Simulation summary

Formula & Space group & Method & Unit-cell volume [Å³] & Number of formula units Z \\
\hline
ZnS & P3m1 & MACE-MPA-0+D3(BJ) (machine-learned potential) & 312.0 & 8 \\